| Compound | Space group | Method | Remark | Result |
|---|---|---|---|---|
| Fe3Mn3Ni4 | P4/mmm | PBEsol | doubtful | unit cell volume 105.4 Å³; number of formula units Z 1 |
| Cd2HgZnTe4 | C2 | PET-OMat-S+D3(BJ) (machine-learned potential) | - | unit cell volume 528.9 Å³; number of formula units Z 2 |
| AgAu2Zn | P4/mmm | PBEsol | - | unit cell volume 64.18 Å³; number of formula units Z 1 |
| C | Cmcm | LDA | - | unit cell volume 143.8 Å³; number of atoms in the cell 24 |
| B2InN3 | Fmm2 | r2SCAN+rVV10 | - | unit cell volume (Z = 4) 259.6 Å³ |
| Ba2O7Se2 | P21/m | r2SCANh | - | unit cell volume 361.9 Å³; number of atoms in the cell 22; volume per atom 16.45 Å³ |
| B2 NiAl | Pm-3m | PET-MAD-S 1.6 (machine-learned potential) | - | unit cell volume (Z = 1) 23.47 Å³ |
| Tc4Os4CN | P3m1 | r2SCAN | - | unit cell volume 123.1 Å³; number of formula units Z 1 |